First-principles data

According to DFT (r2SCAN), a (001)-oriented surface of Ag2Sc (I4/mmm) (top layer Ag, then Sc) has an out-of-plane displacement of outer silver atoms (positive away from the slab centre) of 0.03 Å.
According to hybrid DFT (HSE06), ErKRb2Cl6 (P21/c) (remark: 4f levels left out) has a calculated bandgap of 6.91 eV.
According to r2SCAN+rVV10, Ti2AlC (0001) on top of 6H SiC (0001)B (remark: this method failed a lab check: work of separation) has a separation work of 6.41 J/m2.
At the DFT (PBEsol) level, Y5N (R-3m) (-2.25% strain along the [1-100] axis, no transverse cell relaxation) shows an electronic DOS in a window of about ±0.2 eV centered on the Fermi energy of 1.010 states/eV per atom, an energy difference ΔE with respect to the unstrained lattice of 4.727 meV/atom and a uniaxial stress (tension positive) of -2.700 GPa.